Calculated properties

r2SCAN meta-GGA gives Sc4CON2 [I4/mmm, tetragonal] an energy above the convex hull of 5 meV atom⁻¹, a cohesive energy of the solid of 6.68 eV/atom, a N(E_F) of 0.014 per eV per atom, a bare Sommerfeld coefficient of 0.24 mJ/(mol K²) and a D_calc of 4.21 g/cm³.
r2SCAN meta-GGA gives V4W4Mo5 [C2/m, monoclinic] an energy above the convex hull of 34 meV atom⁻¹, a cohesive energy of the solid of 6.14 eV/atom, a N(E_F) of 0.48 per eV per atom, a bare Sommerfeld coefficient of 14.7 mJ/(mol K²), a D_calc of 12.11 g/cm³ and a SOC-corrected formation energy of -0.074 eV/atom.
r2SCAN meta-GGA predicts that Mg8RuPt2 [Immm, orthorhombic] has an energy above the convex hull of 58 meV atom⁻¹, a cohesive energy of the solid of 3.27 eV/atom, a N(E_F) of 0.41 per eV per atom, a bare Sommerfeld coefficient of 10.6 mJ/(mol K²), a D_calc of 5.81 g/cm³ and a SOC-corrected formation energy of -0.410 eV/atom.
r2SCAN meta-GGA gives Ni4RhCu4 [I4/mmm, tetragonal] an energy above the convex hull of 73 meV atom⁻¹, a cohesive energy of the solid of 4.33 eV/atom, a N(E_F) of 0.99 per eV per atom, a bare Sommerfeld coefficient of 21.06 mJ/(mol K²) and a D_calc of 9.63 g/cm³.
r2SCAN meta-GGA predicts that Y2Zr4Al3N3 [C2/c, monoclinic] has an energy above the convex hull of 31 meV atom⁻¹, a cohesive energy of the solid of 5.91 eV/atom, a N(E_F) of 0.37 per eV per atom, a bare Sommerfeld coefficient of 10.6 mJ/(mol K²) and a D_calc of 5.31 g/cm³.
r²SCAN+rVV10 predicts that Nb7S12 [C2/m, monoclinic] has an energy above the convex hull of 18 meV atom⁻¹, a cohesive energy of the solid of 5.74 eV/atom, a N(E_F) of 0.48 per eV per atom, a bare Sommerfeld coefficient of 21.7 mJ/(mol K²) and a D_calc of 4.80 g/cm³.
r2SCAN meta-GGA predicts that Hf3Ni2Si3 [Cmcm, orthorhombic] has an energy above the convex hull of 0.0 meV atom⁻¹, a cohesive energy of the solid of 6.20 eV/atom, a N(E_F) of 0.40 per eV per atom, a bare Sommerfeld coefficient of 7.60 mJ/(mol K²), a D_calc of 10.16 g/cm³ and a SOC-corrected formation energy of -0.904 eV/atom. When Hf3Ni2Si3 (Cmcm) is measured, the density is 9.97 g/cm³ (orthorhombic, X-ray density, X-ray diffraction).
r2SCAN meta-GGA predicts that Zr3Ru2Ga4 [C2/m, monoclinic] has an energy above the convex hull of 91 meV atom⁻¹, a cohesive energy of the solid of 5.15 eV/atom, a N(E_F) of 0.65 per eV per atom, a bare Sommerfeld coefficient of 13.86 mJ/(mol K²) and a D_calc of 7.96 g/cm³.
r²SCAN+rVV10 predicts that Ag3AuI8 [C2/m, monoclinic] has an energy above the convex hull of 20 meV atom⁻¹, a cohesive energy of the solid of 2.22 eV/atom, a N(E_F) of 0.59 per eV per atom, a bare Sommerfeld coefficient of 16.7 mJ/(mol K²), a D_calc of 6.23 g/cm³ and a SOC-corrected formation energy of -0.137 eV/atom.
r2SCAN meta-GGA gives CrMnAl24 [C2/m, monoclinic] an energy above the convex hull of 11 meV atom⁻¹, a cohesive energy of the solid of 3.63 eV/atom, a N(E_F) of 0.25 per eV per atom, a bare Sommerfeld coefficient of 15.1 mJ/(mol K²) and a D_calc of 3.02 g/cm³.
r2SCAN meta-GGA predicts that Ni5Cu [P-6m2] has an energy above the convex hull of 49 meV atom⁻¹, a cohesive energy of the solid of 4.48 eV/atom, a N(E_F) of 1.08 per eV per atom, a bare Sommerfeld coefficient of 15.30 mJ/(mol K²) and a D_calc of 9.23 g/cm³.
r²SCAN+rVV10 predicts that FrCm2Cl8 [Cmmm] has an energy above the convex hull of 18 meV atom⁻¹, a N(E_F) of 0.04 per eV per atom, a bare Sommerfeld coefficient of 0.12 ×10⁻⁴ k_B/K per atom, a D_calc of 5.35 g/cm³, a total magnetic moment of 0.00 μB per formula unit and a SOC-corrected formation energy of -2.337 eV/atom.
r2SCAN meta-GGA predicts that MnCoZn [I4mm, tetragonal] has an energy above the convex hull of 45 meV atom⁻¹, a cohesive energy of the solid of 3.25 eV/atom, a N(E_F) of 0.45 per eV per atom, a bare Sommerfeld coefficient of 3.15 mJ/(mol K²) and a D_calc of 7.92 g/cm³.
r2SCAN meta-GGA gives MgPt2Au8 [C2/m, monoclinic] an energy above the convex hull of 68 meV atom⁻¹, a cohesive energy of the solid of 3.82 eV/atom, a N(E_F) of 0.34 per eV per atom, a bare Sommerfeld coefficient of 8.9 mJ/(mol K²), a D_calc of 17.74 g/cm³ and a SOC-corrected formation energy of -0.145 eV/atom.
r2SCAN meta-GGA predicts that La11Pt4Ga9 [Cmmm, orthorhombic] has an energy above the convex hull of 65 meV atom⁻¹, a cohesive energy of the solid of 4.66 eV/atom, a N(E_F) of 0.54 per eV per atom, a bare Sommerfeld coefficient of 30.5 mJ/(mol K²), a D_calc of 8.02 g/cm³ and a SOC-corrected formation energy of -0.842 eV/atom.
r2SCAN meta-GGA gives CaPd5Ga2 [Immm, orthorhombic] an energy above the convex hull of 50 meV atom⁻¹, a cohesive energy of the solid of 4.20 eV/atom, a N(E_F) of 0.27 per eV per atom, a bare Sommerfeld coefficient of 5.04 mJ/(mol K²) and a D_calc of 8.55 g/cm³.
r2SCAN meta-GGA gives Ho2Nb3Ge4 [Pnma] an energy above the convex hull of 0.0 meV atom⁻¹, a N(E_F) of 0.33 per eV per atom, a bare Sommerfeld coefficient of 6.93 mJ/(mol K²) and a D_calc of 8.88 g/cm³.
r²SCAN+rVV10 gives Na3Ce3InS8 [R-3m, rhombohedral] an energy above the convex hull of 54 meV atom⁻¹, a cohesive energy of the solid of 4.69 eV/atom, a N(E_F) of 0.99 per eV per atom, a bare Sommerfeld coefficient of 35.0 mJ/(mol K²) and a D_calc of 3.86 g/cm³.
r2SCAN meta-GGA predicts that La3Ga4Al4 [Immm, orthorhombic] has an energy above the convex hull of 0.0 meV atom⁻¹, a cohesive energy of the solid of 4.06 eV/atom, a N(E_F) of 0.31 per eV per atom, a bare Sommerfeld coefficient of 8.1 mJ/(mol K²) and a D_calc of 5.40 g/cm³.
r2SCAN meta-GGA predicts that Ag5SnSe5 [C2/m, monoclinic] has an energy above the convex hull of 74 meV atom⁻¹, a cohesive energy of the solid of 2.90 eV/atom, a N(E_F) of 0.40 per eV per atom, a bare Sommerfeld coefficient of 10.4 mJ/(mol K²), a D_calc of 7.02 g/cm³ and a SOC-corrected formation energy of -0.147 eV/atom.
r²SCAN+rVV10 gives LaZrBi3 [Pbcm] an energy above the convex hull of 49 meV atom⁻¹, a cohesive energy of the solid of 4.30 eV/atom, a N(E_F) of 0.41 per eV per atom, a bare Sommerfeld coefficient of 4.80 mJ/(mol K²), a D_calc of 9.39 g/cm³ and a SOC-corrected formation energy of -0.716 eV/atom.
r2SCAN meta-GGA gives Pd2AgAl3 [P4/mmm, tetragonal] an energy above the convex hull of 62 meV atom⁻¹, a cohesive energy of the solid of 4.25 eV/atom, a N(E_F) of 0.24 per eV per atom, a bare Sommerfeld coefficient of 3.42 mJ/(mol K²) and a D_calc of 7.51 g/cm³.
r2SCAN meta-GGA gives MoFePt6 [P4/mmm, tetragonal] an energy above the convex hull of 47 meV atom⁻¹, a cohesive energy of the solid of 5.81 eV/atom, a N(E_F) of 0.78 per eV per atom, a bare Sommerfeld coefficient of 14.80 mJ/(mol K²), a D_calc of 18.33 g/cm³ and a SOC-corrected formation energy of -0.247 eV/atom.
r2SCAN meta-GGA gives CaThRh4 [F-43m] an energy above the convex hull of 0.0 meV atom⁻¹, a cohesive energy of the solid of 5.64 eV/atom, a N(E_F) of 0.51 per eV per atom, a bare Sommerfeld coefficient of 7.26 mJ/(mol K²), a D_calc of 10.52 g/cm³ and a SOC-corrected formation energy of -0.681 eV/atom.
r2SCAN meta-GGA predicts that Nd2CuO4-type La2PdO4 has an energy above the convex hull of 43 meV atom⁻¹, a cohesive energy of the solid of 6.15 eV/atom, a N(E_F) of 0.39 per eV per atom, a bare Sommerfeld coefficient of 6.37 mJ/(mol K²) and a D_calc of 7.16 g/cm³. Experiment gives it a density of 7.177 g/cm³ (powder, X-ray).
r2SCAN meta-GGA predicts that Sr2Ca3Zn4 [P21/c, monoclinic] has an energy above the convex hull of 26 meV atom⁻¹, a cohesive energy of the solid of 1.94 eV/atom, a N(E_F) of 0.94 per eV per atom, a bare Sommerfeld coefficient of 19.80 mJ/(mol K²) and a D_calc of 3.40 g/cm³.
r2SCAN meta-GGA predicts that MgRuRhSn [F-43m, cubic] has an energy above the convex hull of 0.0 meV atom⁻¹, a cohesive energy of the solid of 4.62 eV/atom, a N(E_F) of 0.30 per eV per atom, a bare Sommerfeld coefficient of 2.84 mJ/(mol K²), a D_calc of 9.32 g/cm³ and a SOC-corrected formation energy of -0.434 eV/atom.
r2SCAN meta-GGA gives MgRh2B2 [I4/mmm] an energy above the convex hull of 1 meV atom⁻¹, a cohesive energy of the solid of 5.49 eV/atom, a N(E_F) of 0.13 per eV per atom, a bare Sommerfeld coefficient of 1.55 mJ/(mol K²) and a D_calc of 7.21 g/cm³.
r2SCAN meta-GGA gives Ta3SnC2 [P63/mmc] an energy above the convex hull of 120 meV atom⁻¹, a cohesive energy of the solid of 7.53 eV/atom, a N(E_F) of 0.36 per eV per atom, a bare Sommerfeld coefficient of 5.10 mJ/(mol K²), a D_calc of 13.54 g/cm³ and a SOC-corrected formation energy of -0.468 eV/atom.
r2SCAN meta-GGA predicts that TaRu3 [Imm2, orthorhombic] has an energy above the convex hull of 103 meV atom⁻¹, a cohesive energy of the solid of 6.88 eV/atom, a N(E_F) of 0.60 per eV per atom, a bare Sommerfeld coefficient of 5.68 mJ/(mol K²), a D_calc of 13.85 g/cm³ and a SOC-corrected formation energy of -0.169 eV/atom.
r2SCAN meta-GGA predicts that La2NiScSe5 [Cmc21, orthorhombic] has an energy above the convex hull of 46 meV atom⁻¹, a cohesive energy of the solid of 5.10 eV/atom, a N(E_F) of 0.10 per eV per atom, a bare Sommerfeld coefficient of 2.16 mJ/(mol K²) and a D_calc of 6.05 g/cm³.
r2SCAN meta-GGA gives VMoSb4 [Cm] an energy above the convex hull of 35 meV atom⁻¹, a cohesive energy of the solid of 3.47 eV/atom, a N(E_F) of 0.22 per eV per atom, a bare Sommerfeld coefficient of 3.06 mJ/(mol K²), a D_calc of 8.18 g/cm³ and a SOC-corrected formation energy of -0.058 eV/atom.